Simulation summary

r²SCAN+rVV10 predicts that CsSr2Cl5 (Immm) has a cell volume V of 490.4 Å³ and a number of formula units Z of 2.
PBE+U gives CaFeV<sub>3</sub>O<sub>10</sub> (#2) a volume of the conventional unit cell of 403.8 Å³ and a number of formula units Z of 2.